First-principles data

Crystal, Symmetry, Theory, Result
Ag3Sb, P-3m1, DFT-LDA, unit cell volume 75.23 Å³; number of formula units Z 1
SnTi3CGe3, P3m1, r2SCAN meta-GGA, cell volume (8 atoms) 148.6 Å³
VNCl4, P-1, r²SCAN+U+rVV10, volume of the conventional unit cell 268.6 Å³; number of formula units Z 2
Pb6CdSTe6, R3m, HSE06 hybrid DFT, "volume of the conventional unit cell (hexagonal axes, 42 atoms) 1358 Å³"
KMn2F7, Cmmm, PBE+U, unit cell volume 293.6 Å³; number of formula units Z 2
CdHg2S3, P3m1, PET-OMAD-S (machine-learned potential), cell volume V 150.7 Å³; number of atoms in the cell 6
Mg2CdIn6Ge3P12, I-42m, r2SCAN meta-GGA, unit cell volume 1149 Å³; number of atoms in the cell 48
K2TeClF5, P21/c, r2SCAN meta-GGA, unit-cell volume (36 atoms) 707.8 Å³; volume per atom 19.66 Å³
Na2SnGeTe4, Fmm2, DFT (PBEsol), volume of the unit cell 1160 Å³; number of formula units Z 4
K2SnBr6 (potassium hexabromostannate), Pc, r²SCAN+rVV10, volume of the unit cell (18 atoms) 629.3 Å³
FeSi-type OsSi, P213, r2SCAN meta-GGA, volume of the conventional unit cell (Z = 4) 107.9 Å³; volume per atom 13.49 Å³
NiRhF6, P312, r²SCAN+U, unit cell volume 91.68 Å³; number of formula units Z 1
Cs2TlAs, Amm2, DFT (PBEsol), cell volume (8 atoms) 339.0 Å³
NaTaN2, I-42d, r2SCAN meta-GGA, unit-cell volume 249.6 Å³; number of formula units Z 4
Ba3GaN3, P21/c, HSEsol, unit cell volume 1075 Å³; number of formula units Z 8
ScHO2, P63/mmc, r²SCAN+D3(BJ), unit-cell volume 79.97 Å³; number of formula units Z 2
DyMg4O(BO3)3, Cm, r²SCAN+rVV10, unit-cell volume 360.0 Å³; number of formula units Z 2
AuAlS2, P2/c, HSE06 hybrid DFT, unit cell volume 150.6 Å³; number of formula units Z 2; volume per atom 18.82 Å³
SrCdF4, Cmc21, SevenNet-l3i5 (machine-learned potential), unit cell volume (24 atoms) 403.8 Å³
BiSbTe3, C2/m, rVV10, cell volume V 717.8 Å³; number of formula units Z 4
RuSi (ruthenium monosilicide), P4/nmm, PET-OMAD-S (machine-learned potential), conventional cell volume 51.97 Å³; number of atoms in the cell 4
SnPt2S2Se4, P3m1, r²SCAN+D3(BJ), unit-cell volume 196.4 Å³; number of atoms in the cell 9
WNbC, R3m, SevenNet-l3i5 (machine-learned potential), unit cell volume (hexagonal axes) 122.7 Å³; number of formula units Z 3
Y4ZrCu, P4/mmm, vdW-DF2, cell volume V 169.7 Å³; number of atoms in the cell 6
Y3CoAl3Sn2, P-62m, HSE12s, unit cell volume 190.9 Å³; number of formula units Z 1
NbAuSn2, P-1, r2SCAN meta-GGA, unit cell volume (Z = 18) 1557 Å³
Sn4Si9C, Cm, BEEF-vdW, conventional cell volume (Z = 2) 621.8 Å³
Ta6NbC7, Immm, PET-OMat-S (machine-learned potential), unit cell volume 315.1 Å³; number of formula units Z 2
Sc3MgO, Pm-3m, SevenNet-l3i5 (machine-learned potential), volume of the unit cell 90.22 Å³; number of atoms in the cell 5
ZrMn6Ge6, P6/mmm, r2SCAN meta-GGA, cell volume V (13 atoms) 183.8 Å³
cubic perovskite AlBiO3, -, r2SCAN meta-GGA, cell volume 53.03 Å³; number of atoms in the cell 5
CsBiF6 (cesium hexafluorobismuthate), R-3, r2SCAN meta-GGA, unit-cell volume (hexagonal axes) 451.4 Å³; number of atoms in the cell 24